First-principles data

Rb2NaGaI4 (space group P2/m) (at 4 GPa) was studied in PET-MAD-S 1.6 (machine-learned potential), where its average volume per atom equals 34.6 A^3/atom.
Y7Cu2Te2 (space group Imm2, #44) was studied in hybrid DFT (HSE06), where its average volume per atom equals 27.4 A^3/atom.
Within DD-RSH-CAM with spin-orbit coupling, Li2Mg5Ga4Te12 (space group I-4, #82) is found to have a calculated VBM–CBM gap of 2.57 eV.
Within DFT (LDA), Ga2B2AsBi3 (space group C2, #5) is found to have an average volume per atom of 23.0 A^3/atom.
Mn2Fe2Pd3 (space group Imm2, #44) (+6.75% [100]/[010] shear strain) was studied in hybrid DFT (HSE06), where its calculated VBM–CBM gap equals 0.00 eV.
Within PET-MAD-S 1.6+D3(BJ) (machine-learned potential), Sn3Zr2SSe9 (space group P3m1, #156) is found to have an average volume per atom of 25.6 A^3/atom.
Within hybrid DFT (HSE06), Pb3Ga3Ge2SbO14 (space group P321, #150) is found to have an ε_∞ of 3.91, a real part of the refractive index of 1.98, a birefringence magnitude of 0.009, a normal-incidence reflectance below the band gap of 0.108 and a clamped-ion polarisability of 37.4 Å³ per formula unit.
Sr2HoSbO6 (space group P21/c, #14) (calculated at 600 K) was studied in DFT (r2SCAN), where its median mean free path of heat-carrying phonons equals 14 nm, its median heat-carrier speed equals 2.9 km s⁻¹ and its median lifetime of heat-carrying phonons equals 4.5 ps.